Fe₅NiIr₄ (P4/mmm)
functional: r2SCAN with spin–orbit coupling
magneto-crystalline anisotropy energy E_MCA: 1.3 meV per magnetic atom

CaVSi2O6 (C2/c)
functional: r2SCAN with spin–orbit coupling
magneto-crystalline anisotropy energy E_MCA: 0.013 meV per magnetic atom